DFT results

C12H10N4O3 (P-1) by r2SCAN+rVV10 → carbon 2p occupation number per atom 2.7, centre of gravity of the occupied C 2p states with respect to the top of the valence band -5.14 eV, hydrogen 1s occupation number per atom 0.7, centre of gravity of the occupied H 1s states with respect to the top of the valence band -6.25 eV, oxygen 2p occupation number per atom 4.5, centre of gravity of the occupied O 2p states with respect to the top of the valence band -3.61 eV
Sr2Al2O5 (Ima2, No. 46), electron transport by HSE06 with spin–orbit coupling → peak thermoelectric power factor per relaxation time at 300 K 2.8 ×10¹⁰ W/(m K² s), peak thermoelectric power factor per relaxation time at 600 K 7.5 ×10¹⁰ W/(m K² s), peak thermoelectric power factor per relaxation time at 900 K 13 ×10¹⁰ W/(m K² s)
K4La3PuO8 (R-3m, No. 166) by r2SCAN+U → potassium 3p occupation number per atom 5.9, centre of gravity of the occupied K 3p states with respect to the top of the valence band -14.73 eV, lanthanum 5d occupation number per atom 1.2, centre of gravity of the occupied La 5d states with respect to the top of the valence band -3.77 eV, lanthanum 4f occupation number per atom 0.2, centre of gravity of the occupied La 4f states with respect to the top of the valence band -2.95 eV
ordered Ba0.5Sr1.5Sn (Pmc2_1, No. 26) by r2SCAN meta-GGA → bulk modulus 26 GPa
silver difluoride (Immm, No. 71) by r2SCAN+rVV10 → m_e* along a 1.2 m_e, electron effective mass along b 17 m_e, electron effective mass along [001] 28 m_e
NiMnSe3 (R-3, No. 148) by r2SCAN meta-GGA → volume per atom 19 Å3/atom
CuPt-ordered InP0.5As0.5 (R3m, No. 160) by PET-OMat-S (machine-learned potential) → lowest zone-center optical phonon frequency (negative if imaginary) 47.69 cm^-1, average lattice thermal conductivity at 300 K 30.46 W/(m K), 300 K lattice thermal conductivity (LTC) transverse to the c axis 29.28 W/(m K), κ_ph ∥ c at 300 K 32.83 W/(m K), average κ_L at 300 K (isotopically pure) 30.53 W/(m K)
CsKUBr6 (F-43m, No. 216), under biaxial strain of +0.5% in the (111) plane by DFT (PBEsol) (remark: doubtful) → D(E) averaged from about 0.2 eV below to about 0.2 eV above E_F 1.110 states/eV per atom, spin polarisation in the vicinity of the Fermi level 100 %
BiCoPtO6 (P-31c, No. 163) by r2SCAN+U → platinum 5d occupation number per atom 7.4, centre of gravity of the occupied Pt 5d states with respect to the Fermi energy -4.27 eV, oxygen 2p occupation number per atom 4.9, centre of gravity of the occupied O 2p states with respect to the Fermi energy -3.63 eV
iridium(100)/Sr3Ti2O7(001) by r2SCAN+rVV10 with HSE06 band edges (remark: this method failed a lab check: a barrier's change between two metals on one substrate) → Φ_Bn 0.462 eV, Φ_Bp 2.99 eV
AlTiN2 (P4/mmm, No. 123), neutral nitrogen-site vacancy (V(N)), 1b position, fractional coordinates (0, 0, 0.5), nitrogen-rich conditions by r2SCAN meta-GGA → E_form 3.2 eV
In2AsP(001) with a sodium overlayer by r2SCAN with HSE06 band edges (remark: this method failed a lab check: a barrier's change between two contacts on one III–V crystal; this method failed a lab check: a barrier's change between two nitrides or other such compounds on Si or Ge) → Φ_Bn -0.29 eV, Φ_Bp 1.04 eV